Calculated properties

MgCd2Hg3Te6 in P3m1, No. 156
functional: PET-MAD-S 1.6+D3(BJ) (machine-learned potential)
lowest ω_opt(Γ) (< 0 if imaginary): 12.69 1/cm
lattice thermal conductivity at 300 K, averaged over x, y and z: 1.272 W/m-K
phonon thermal conductivity perpendicular to the c-axis at 300 K: 1.331 W/m-K
lattice thermal conductivity κL along c at 300 K: 1.155 W/m-K
directionally averaged lattice thermal conductivity at 300 K without isotope scattering: 1.280 W/m-K

Pnma NdRhO3(001)/P21/c Ba2Bi2O5(100) stack
functional: r2SCAN+rVV10
separation work: 1.37 J m⁻²
shortest interfacial contact distance: 2.08 angstrom
interface dipole Δ: 0.269 eV

KEu(CO3)2 in C2/c, No. 15
functional: DFT-r2SCAN
principal EFG component Vzz at the K site: -0.71 ×10²¹ V/m²
asymmetry parameter η of the K EFG tensor: 0.58
magnitude of CQ(K): 1.04 MHz
max. NQR freq. (K): 0.549 MHz
principal EFG component Vzz at the C site: 2.91 ×10²¹ V/m²
asymmetry parameter η of the C EFG tensor: 0.28

MnFe2PtN in P4/mmm, No. 123
functional: r2SCAN+SOC
Pt orbital moment for magnetization along the a axis: 0.125 μB
N orbital moment for magnetization along the a axis: 0.003 μB

LiCuSiS3 in P42/mnm, (101) surface
functional: HSE06, as a correction to r2SCAN+rVV10
surface ionization potential from the HSE06 hybrid functional: 6.05 eV
E_vac − EC (HSE06): 2.87 eV

Rb3Sr2NpO6 in C2/m, No. 12, at 300 kelvin
functional: DFT-r2SCAN
isochoric volumetric heat capacity: 1.98 MJ/(m³ K)

ZrTiSbP in P-3m1, No. 164, 121Sb Mössbauer spectrum
functional: DFT-r2SCAN
Sb isomer shift relative to InSb: 1.06 mm/s
e²qQ for Sb: 2.89 mm/s
principal EFG component Vzz at the Sb site: -6.58 ×10²¹ V/m²
asymmetry parameter η of the Sb EFG tensor: 0.00

KMnUS3 in Cmcm, No. 63
functional: DFT-r2SCAN
absolute local spin moment on Mn including SOC: 3.84 μB
absolute local spin moment on U including SOC: 2.12 μB
net spin magnetic moment including spin–orbit interaction: 2.10 μB per formula unit

BaSnO2 in P21/c, No. 14, electron carriers
functional: r2SCAN+SOC
900 K Seebeck coefficient when doped to 1e+18 carriers per cubic centimeter: -634 μV K⁻¹
900 K Seebeck coefficient when doped to 1e+19 carriers per cubic centimeter: -436 μV K⁻¹
900 K Seebeck coefficient when doped to 1e+20 carriers per cubic centimeter: -246 μV K⁻¹
900 K Seebeck coefficient when doped to 1e+21 carriers per cubic centimeter: -87 μV K⁻¹

TiPd5Zn4 in P4/mmm
functional: DFT-r2SCAN
magnetic moment: 0.00 μ_B/atom

NiAs-type PtSn, Si_Pt, 1-in-16 replacement
functional: DFT-r2SCAN
remark: doubtful
substitutional energy: 2.25 eV

K2TeS3 in P21/c
functional: r2SCAN+rVV10
me* along a: 0.30 m₀
electron effective mass perpendicular to the ab plane: 23 m₀
effective electron mass in the b direction: 26 m₀

Ti5Fe4In in P4/mmm, No. 123
functional: DFT-r2SCAN
principal EFG component Vzz at the In site: -5.70 ×10²¹ V/m²
asymmetry parameter η of the In EFG tensor: 0.00
magnitude of CQ(In): 106 MHz
max. NQR freq. (In): 17.7 MHz

Mg4HgS5 in I4/m
functional: DFT-r2SCAN
volume: 18.5 Å³ per atom

Ti3Ni4Sb4 in I-42m
functional: r2SCAN+SOC
remark: The undoped crystal's own electrons and holes change the coefficient by 10 μV/K or more up to 10¹⁸ per cm³ at 600 K and up to 10²⁰ at 900 K, and the second set's often at heavier doping and lower temperature too. Those values, of which some even have their sign reversed, hang on the gap, and on giving electrons and holes the same relaxation time. HSE06 gives these bands a gap of 0.81 eV
Seebeck coefficient along a at zero doping and T = 600 K: 193 μV K⁻¹
Seebeck coefficient along a at zero doping and T = 900 K: 25 μV K⁻¹
Seebeck tensor component Scc at 600 K without doping: -425 μV K⁻¹
Seebeck tensor component Scc at 900 K without doping: -247 μV K⁻¹

WMo4N5 in P-6m2, No. 187, C_N (site 3 of 3), 1-in-20 replacement
functional: DFT-r2SCAN
D(E) averaged from about 0.4 eV below to about 0.4 eV above EF: 0.538 states/eV per atom

Ag2AlSbTe4 in I-4, No. 82
functional: r2SCAN and r2SCAN+rVV10
remark: signs depend on the cell's orientation
electronic contribution to the Pockels coefficient r63: 3.56 pm/V
electronic contribution to the Pockels coefficient r13: -1.51 pm/V
electronic contribution to the Pockels coefficient r51: -1.47 pm/V
electronic contribution to the Pockels coefficient r41: 3.47 pm/V

Mo4SnPN2 in P-6m2, on the lattice of Ti4SnPN2
functional: DFT-HSE06
D(E) averaged from about 0.2 eV below to about 0.2 eV above EF: 0.436 states/eV per atom

Rh3VS4 in P-43m, No. 215
functional: DFT-r2SCAN
vibrational free energy at 50 K: 43 meV atom⁻¹
vibrational free energy at 100 K: 40 meV atom⁻¹
vibrational free energy at 200 K: 23 meV atom⁻¹
vibrational free energy at 298 K: -2 meV atom⁻¹
vibrational free energy at 600 K: -121 meV atom⁻¹
vibrational free energy at 1000 K: -336 meV atom⁻¹

UPS in P4/nmm
functional: OFR2
D(E) averaged from about 0.4 eV below to about 0.4 eV above EF: 1.218 states/eV per atom
spin polarisation near the Fermi level: 69.01 %
maximum site-projected spin moment: 1.976 μB
measured: ordered moment 1.6 μB (ZrSiS type, for U)

P-3m1 TiSe2(0001)/P63mc AlN(10-10) stack, coincidence cell 3
functional: r2SCAN+rVV10
remark: this method failed a lab check: work of separation
separation work: 0.619 J m⁻²

In3Al2P4As(100) in C2, No. 5, film thickness 9.1 Å
functional: DFT-r2SCAN
nearest-neighbor distance averaged over all atoms: 2.407 angstrom
geometric slab thickness excluding atomic radii: 8.047 angstrom
closest atom–atom distance: 2.214 angstrom

RbS3 in P-1
functional: r2SCAN+rVV10
density of states effective mass for electrons: 1.4 m₀
effective density of states in the conduction band at 300 K: 4.3e+19 per cm³
gap to the next-higher conduction band: 1.56 eV
valence-band hole effective mass: 2.7 m₀
valence-band density-of-states effective mass: 6.7 m₀
Nv at 300 K: 4.4e+20 per cm³

kesterite-type Cu2ZnGeTe4, electron carriers
functional: r2SCAN+SOC
remark: The undoped crystal's own electrons and holes change the coefficient by 10 μV/K or more up to 10¹⁹ per cm³ at 300 K, up to 10²⁰ at 600 K and up to 10²⁰ at 900 K, and the second set's often at heavier doping and lower temperature too. Those values hang on the overlap, and on giving electrons and holes the same relaxation time. r2SCAN can close a real gap. HSE06 gives these bands a gap of 0.37 eV
900 K Seebeck coefficient when doped to 1e+18 carriers per cubic centimeter: -6 μV K⁻¹
900 K Seebeck coefficient when doped to 1e+19 carriers per cubic centimeter: -14 μV K⁻¹
900 K Seebeck coefficient when doped to 1e+20 carriers per cubic centimeter: -75 μV K⁻¹
900 K Seebeck coefficient when doped to 1e+21 carriers per cubic centimeter: -82 μV K⁻¹

Hg2SnSe4 in I-4, No. 82, electron carriers
functional: HSE06+SOC
(PF/τ)_max (300 K): 1.2 ×10¹⁰ W/(m K² s)
(PF/τ)_max (600 K): 3.4 ×10¹⁰ W/(m K² s)
(PF/τ)_max (900 K): 6.1 ×10¹⁰ W/(m K² s)

ZnAlAsSe in R3m, No. 160, C_As, growth conditions most conducive to defect formation
functional: r2SCAN with HSE06 band edges
formation energy ΔEf with the Fermi level at the center of the bandgap: 1.31 eV

Ga2Se2Te in I41md
functional: r2SCAN+rVV10
median energy of optical transitions: 5.160 eV

OsO4 in I-42m, at 8 GPa
functional: HSE06+D3
lowest ω_opt(Γ) (< 0 if imaginary): 173.5 1/cm

2H-CuGaO2, at 300 kelvin
functional: DFT-r2SCAN
lattice thermal conductivity: 32 W/m-K
lattice contribution to thermal conductivity in the isotopically pure limit: 32 W/m-K
phonon thermal conductivity for a grain size of 100 nm: 14 W/m-K
lattice thermal diffusivity: 11 mm²/s
isochoric volumetric heat capacity: 2.93 MJ/(m³ K)
anharmonic phonon linewidth as a percentage of phonon frequency (weighted by heat capacity): 1.6

BaCa(SO4)2 in P-3m1, No. 164
functional: DFT-HSE06
ε∞: 2.35
refractive index: 1.53
birefringence: 0.015
reflectivity below the band gap: 0.044
αel: 14.1 Å³ per formula unit

LaIr2O6 in P-31m, No. 162
functional: r2SCAN+SOC
orbital moment per Ir atom (M ∥ c): 0.138 μB
Ir orbital magnetic moment (spin quantization axis along [1 −1 0]): 0.198 μB

AgSeO4 in C2/c
functional: r2SCAN shifted to the HSE06 gap
calculated blueshift of the absorption onset from the bandgap: 1.06 eV
direct-transition absorption onset at α = 10 × 10⁴ cm⁻¹: 3.19 eV
direct absorption coefficient at 589 nm: 0.00 per μm
maximum theoretical PV efficiency for a 0.5-micrometer-thick absorber (direct absorption only): 2.9 %